Computed values

Q: What does DFT-r2SCAN give for Zn2H2(BF4)F [Cm, no. 8]?
A: The unit cell volume (20 atoms) is 240.4 Å³.

Q: What does BEEF-vdW give for the zirconium vanadium carbide ZrV2C2 [R-3m, no. 166]?
A: The unit cell volume (hexagonal axes, 15 atoms) is 178.9 Å³ and the volume per atom is 11.93 Å³.

Task: estimate the PBEsol+U result for the magnesium cadmium zinc oxide MgCdZnO3 [P3m1, no. 156].
Answer: volume of the unit cell (Z = 1) 79.26 Å³

Q: What does DFT-PBEsol give for ZnIn2 [I4/mcm]?
A: The unit cell volume is 259.4 Å³ and the number of formula units Z is 4.